DFT results

glassy Al2SiO5, N_{O}, mean over sites by HSE06 (remark: this method missed its lab check; a learned potential made the glass; HSE06 spreads holes too much in silica) => ε_vert(0→-1) − E_VBM 4.02 eV, vertical transition level (0 → -1), depth below the conduction band minimum 1.72 eV, ε_vert(-1→0) − E_VBM 0.96 eV, vertical transition level (-1 → 0), depth below the conduction band minimum 4.78 eV
monoclinic PuU2Tl3Te6 in No. 12 by r2SCAN+rVV10 => valence-band separation Ev1 − Ev2 within the VBM spin channel 0.06 eV
orthorhombic RbMoO3(IO3) (rubidium molybdenyl iodate) in No. 33, Ba_{Rb} by r2SCAN with HSE06 band edges (remark: further charges may be stable) => number of unpaired electrons (q = +1) 0.00, number of unpaired electrons (q = 0) 1
rhombohedral PbNiH6 in No. 166 by r2SCAN => V/N 9.1 Å³/atom
tetragonal Mg4BaGeSi2 in No. 123 by HSE06 (remark: doubtful: it includes the strain energy of another functional's geometry) => E_f -0.37 eV/atom
monoclinic CuYSi2 in No. 11 by r2SCAN => real part of the relative permittivity at 633 nm 0.23, imaginary permittivity ε″ at 633 nm 25
triclinic UCr2Rb2O10 in No. 2 by r2SCAN shifted to the HSE06 gap+SOC => index of refraction at 32° to the b-axis for a wavelength of 589 nm 1.88, refractive index at 589 nm in a direction 40° from the a axis 1.94, n (λ = 589 nm, E at 3° to c) 1.98
triclinic C13H8N2O5 in No. 2 by r2SCAN+SOC => r2SCAN+SOC band gap 2.67 eV